Simulation summary

a learned potential, on slabs that it relaxed and DFT didn't gives barium aluminum pentafluoride (space group P21, #4) a ⟨γ⟩_Wulff (MLIP-relaxed slabs, not DFT-relaxed) of 0.47 J m⁻², a surface area share of the dominant form in the equilibrium morphology (slabs relaxed by ML potential, not DFT) of 62 %, a Wulff shape flatness (MLIP-relaxed slabs, no DFT relaxation) of 1.04, a Wulff shape elongation (MLIP-relaxed slabs, no DFT relaxation) of 1.23 and a Wulff particle sphericity Ψ (surface slabs relaxed by a machine-learning force field, not DFT) of 0.82.